Calculated properties

formula, space group, theory, ε1 at 633 nm, ε″(633 nm)
CGaRuY₂, #123, DFT-r2SCAN, 0.47, 22
RhSnTe₄, #12, r2SCAN+rVV10, 12, 19